DFT results

## rhombohedral ordered Ba<sub>0.5</sub>Ca<sub>0.5</sub>Te (No. 166)
HSE06 + SOC results
undoped Seebeck coefficient (a, 900 K): -287 μV/K
undoped Seebeck coefficient (c, 900 K): -271 μV/K

## BeSnAsP (Cc)
r²SCAN + SOC results
remark: The undoped crystal's own electrons and holes change the coefficient by 10 μV/K or more up to 10¹⁸ per cm³ at 900 K, and the second set's often at heavier doping and lower temperature too. Those values hang on the gap, and on giving electrons and holes the same relaxation time. r2SCAN usually makes a gap too narrow. HSE06 gives these bands a gap of 1.34 eV
undoped Seebeck coefficient (600 K): 10 μV/K
undoped Seebeck coefficient (900 K): 10 μV/K

## rhombohedral diantimony trisulfide (Sb<sub>2</sub>S<sub>3</sub>) (No. 166)
HSE06 + SOC results
undoped Seebeck coefficient (a, 600 K): -302 μV/K
undoped Seebeck coefficient (a, 900 K): -185 μV/K
undoped Seebeck coefficient (c, 600 K): 616 μV/K
undoped Seebeck coefficient (c, 900 K): 556 μV/K

## Bi2MgTe4 (R-3m)
r²SCAN + SOC results
remark: The undoped crystal's own electrons and holes change the coefficient by 10 μV/K or more up to 10¹⁸ per cm³ at 300 K, up to 10¹⁹ at 600 K and up to 10²⁰ at 900 K, and the second set's often at heavier doping and lower temperature too. Those values, of which some even have their sign reversed, hang on the gap, and on giving electrons and holes the same relaxation time. r2SCAN usually makes a gap too narrow. HSE06 gives these bands a gap of 0.16 eV
undoped Seebeck coefficient (a, 300 K): -107 μV/K
undoped Seebeck coefficient (a, 600 K): -88 μV/K
undoped Seebeck coefficient (a, 900 K): -76 μV/K
undoped Seebeck coefficient (c, 300 K): -10 μV/K
undoped Seebeck coefficient (c, 600 K): 4 μV/K